compound	symmetry	case	functional	remark	result
orthorhombic In6AlPSb6	Imm2, #44	-	r2SCAN+D4	doubtful: the gap is so narrow that the bands may be crossed or inverted	calculated smallest direct gap 0.088 eV
La2AgP2O	C2/m	-	DFT (PBEsol)	doubtful: the gap is so narrow that the bands may be crossed or inverted	calculated smallest direct gap 0.171 eV
ordered InSe0.5S0.5	-	nanosheet	HSE06@PBE	-	calculated smallest direct gap 2.534 eV
orthorhombic C6H11NO2	Pna21, #33	at 8 GPa	HSE06+D3	-	calculated smallest direct gap 6.311 eV
rhombohedral indium aluminum nitride In4Al3N7	R3m, #160	on the lattice of Sc4Al3N7	HSE06 hybrid DFT	-	calculated smallest direct gap 3.142 eV; hole mass (harmonic mean over directions) 0.650 m_e
hexagonal LaHBr2	P63/mmc, #194	nanosheet, 1 layer	rev-vdW-DF2	doubtful: two programs disagree under rev-vdW-DF2	calculated smallest direct gap 3.903 eV
monoclinic LuSbO4	P2/c, #13	-	DFT-LDA	-	calculated smallest direct gap 2.379 eV
C11H15AuCl2N2O2	P1	-	GW (G0W0 from r2SCAN)	-	calculated smallest direct gap 4.052 eV
monoclinic C4H4N6O5	P21/c, #14	-	HSE06+D3	-	calculated smallest direct gap 2.622 eV
rhombohedral ordered Mg0.8Zn0.2O	R-3m, #166	at 3 GPa	DD-PBE0	-	calculated smallest direct gap 6.613 eV
BaGaAlTe4	-	(100) film, about 8 Å thick (on the ordered crystal's own axes), with S for the outermost Te	HSEsol	-	calculated smallest direct gap 2.976 eV
hexagonal Rb-Au compound RbAu	P-6m2, #187	-	DD-r2SCANH	-	calculated smallest direct gap 3.647 eV
Sr2MgSe3	Immm	-	HSE06 hybrid DFT	-	calculated smallest direct gap 3.018 eV
ZnTiF6	Fm-3m	+3% biaxial strain in the (001) plane	HSE06 hybrid DFT	-	calculated smallest direct gap 6.670 eV
trigonal Bi4As2Se3	P-3m1, #164	-	HSE12	-	calculated smallest direct gap 0.884 eV
tetragonal PbTiO3	-	+1.2% shear strain between [100] and [001]	PBE0-1/3	-	calculated smallest direct gap 5.251 eV
monoclinic magnesium lead oxide Mg2PbO4	C2/m, #12	-	HSE06 hybrid DFT	-	calculated smallest direct gap 3.028 eV; median energy of the optical transitions 8.749 eV
rhombohedral ordered In0.6Al0.4P0.2Sb0.8	R3m, #160	-	HSE06 hybrid DFT	-	calculated smallest direct gap 0.242 eV
monoclinic ordered Sn0.5Ge0.5As2Te4	C2/m, #12	-	DFT-LDA	-	calculated smallest direct gap 0.233 eV
Ca2MgO3	P-3m1	-	HSE06 hybrid DFT	-	calculated smallest direct gap 6.005 eV
tetragonal FrCsAt2	P4/mmm, #123	+1.6% biaxial strain in the (001) plane, other dimensions held	DFT (PBEsol)	-	calculated smallest direct gap 2.567 eV
cubic calcium gold arsenide Ca2AuAs	Fm-3m, #225	-	M06	-	calculated smallest direct gap 0.772 eV
monoclinic ordered In0.5Al0.25Ga0.25P0.75As0.25	Cm, #8	+1% biaxial strain in the (010) plane, other dimensions held	DD-r2SCANH	-	calculated smallest direct gap 1.768 eV
rhombohedral Ge2Sc2S2Te3	R3m, #160	-	HISS+SOC	-	calculated smallest direct gap 1.785 eV